Calculated properties

(10-10)-oriented LaPdSb surface (P6_3/mmc), outermost layer a half layer of La, subsurface PdSb / r²SCAN+rVV10 / surface energy 1.4 J m⁻²
(1 0 0)-oriented Pd5S8 surface (F-43m) / r2SCAN meta-GGA / surface energy 0.6 J m⁻²
Ag4Al5 (P-1), (100) surface, 8.1 Å film / DFT (PBEsol) / surface energy 1.1 J m⁻²
(1 1 0)-oriented Heusler Fe2TiGa surface / r2SCAN meta-GGA / surface energy 1.8 J m⁻²
(0 0 1)-oriented ZnMn4N5 surface (I4/m) / r2SCAN meta-GGA / surface energy 1.0 J m⁻²
(1 0 0)-oriented AuCu2NiSn2 surface (C2/m), thickness t = 6.5 Å / HSE03 (remark: doubtful: it includes the strain energy of another functional's geometry) / surface energy 0.8 J m⁻²
(10-10)-oriented CdI2-type MgI2 surface, outermost layer I, subsurface Mg / r²SCAN+rVV10 / surface energy 0.3 J m⁻²
(0 0 1)-oriented WMo surface (P4/nmm), outermost layer a half layer of Mo, subsurface WMo / r2SCAN meta-GGA / surface energy 3.5 J m⁻²
(1 0 0)-oriented KNd2CuS4 surface (Cmcm), outermost layer KNd2CuS4, subsurface KNd2CuS4 / r2SCAN meta-GGA / surface energy 0.8 J m⁻²
CaZnGe (P-62m), (10-10) surface, 6.0 Å film / BEEF-vdW (remark: doubtful: it includes the strain energy of another functional's geometry) / surface energy 1.0 J m⁻²
(0 1 0)-oriented RbBiZnTe3 surface (Cmcm) / r²SCAN+rVV10 / surface energy 0.3 J m⁻²
Sr2RhO4 (I4/mmm), (001) surface, ending in O over Sr / r2SCAN meta-GGA / surface energy 0.8 J m⁻²
(1 1 1)-oriented NF3 surface (I-43m) / r²SCAN+rVV10 / surface energy 0.1 J m⁻²
(1 1 0)-oriented AgCu9 surface (P4/mmm), thickness t = 7.3 Å / DFT-LDA (remark: doubtful: it includes the strain energy of another functional's geometry) / surface energy 2.1 J m⁻²
(1 1 1)-oriented β-V2H surface (C2/m) / r2SCAN meta-GGA / surface energy 2.3 J m⁻²
(2 1 1)-oriented TiTaO3N surface (P2_12_12_1) / r2SCAN meta-GGA / surface energy 1.3 J m⁻²